Calculated properties

BiZnVO$_{5}$ (bismuth zinc vanadium oxide) [P2$_{1}$/c] by r2SCAN meta-GGA -> m$_{h}$ at 10° to [001] 2.1 m0, hole effective mass along the b axis 4.2 m0, hole mass 10° off the bc-plane normal 7.9 m0
C$_{2}$CaCuO$_{6}$ [P$\bar{1}$] by r2SCAN meta-GGA -> effective hole mass at 11 degrees from the direction perpendicular to the a–c plane 2.4 m0, hole effective mass at 22° from the a axis 5.4 m0, m$_{h}$ at 7° to [001] 12 m0